{"compound": "CsAg2BrCl2", "space_group": "P2_1/m", "method": "r²SCAN+rVV10", "energy above hull [meV/atom]": 27, "cohesive energy [eV/atom]": 3.00, "density [g/cm³]": 4.80}
{"compound": "Fr3InGa8", "space_group": "I-4m2", "method": "DFT-r2SCAN", "energy above hull [meV/atom]": 0.0, "density [g/cm³]": 6.58, "formation energy with spin-orbit coupling [eV/atom]": -0.186}
{"compound": "ZnSn(BO3)2", "space_group": "R-3", "method": "DFT-r2SCAN", "energy above hull [meV/atom]": 12, "cohesive energy [eV/atom]": 5.61, "density [g/cm³]": 5.20, "formation energy with spin-orbit coupling [eV/atom]": -2.194}
{"compound": "LaYNpO6", "space_group": "P-31c", "method": "r²SCAN+U", "energy above hull [meV/atom]": 56, "density [g/cm³]": 6.53}
{"compound": "LaBiZnFeO6", "space_group": "Pc", "method": "r²SCAN+U", "energy above hull [meV/atom]": 136, "density [g/cm³]": 6.90, "formation energy with spin-orbit coupling [eV/atom]": -1.943}
{"compound": "SrPtRhO6", "space_group": "P312", "method": "DFT-r2SCAN", "energy above hull [meV/atom]": 47, "cohesive energy [eV/atom]": 4.57, "density [g/cm³]": 6.37, "formation energy with spin-orbit coupling [eV/atom]": -1.257}
{"compound": "RaGa2SiSe6", "space_group": "P1", "method": "r²SCAN+rVV10", "energy above hull [meV/atom]": 0.0, "cohesive energy [eV/atom]": 3.93, "density [g/cm³]": 5.40, "formation energy with spin-orbit coupling [eV/atom]": -1.052}
{"compound": "NiGaCm3S7", "space_group": "P6_3", "method": "DFT-r2SCAN", "energy above hull [meV/atom]": 0.0, "cohesive energy [eV/atom]": 4.98, "density [g/cm³]": 7.14, "net moment [μB per formula unit]": 0.00, "formation energy with spin-orbit coupling [eV/atom]": -1.673}
{"compound": "Cu3B2P2O9(HPO4)(OH)2", "space_group": "Cc", "method": "r²SCAN+U", "energy above hull [meV/atom]": 5, "density [g/cm³]": 3.64}
{"compound": "Co(BF4)2", "space_group": "C2/c", "method": "r²SCAN+U+rVV10", "energy above hull [meV/atom]": 11, "density [g/cm³]": 3.09}
{"compound": "CaLa4Ir", "space_group": "P2_1/m", "method": "DFT-r2SCAN", "energy above hull [meV/atom]": 68, "cohesive energy [eV/atom]": 4.44, "density [g/cm³]": 5.96, "formation energy with spin-orbit coupling [eV/atom]": -0.282}
{"compound": "C22H24Cl2Cu2F2N4O12", "space_group": "P-1", "method": "r²SCAN+rVV10", "energy above hull [meV/atom]": 488, "cohesive energy [eV/atom]": 4.53, "density [g/cm³]": 2.04}